First-principles data

Compound & Space group & System & Method & Thermoelectric power at 600 K and a carrier density of 1e+18 cm⁻³ [μV/K] & Thermoelectric power at 600 K and a carrier density of 1e+19 cm⁻³ [μV/K] & Thermoelectric power at 600 K and a carrier density of 1e+20 cm⁻³ [μV/K] & Thermoelectric power at 600 K and a carrier density of 1e+21 cm⁻³ [μV/K] \\
\hline
r-BN & R3m & electrons & r2SCAN + spin-orbit coupling & -649 & -451 & -258 & -99 \\
Bi2SiO5 & Cmc21 & electrons & r2SCAN + spin-orbit coupling & -571 & -373 & -182 & -35 \\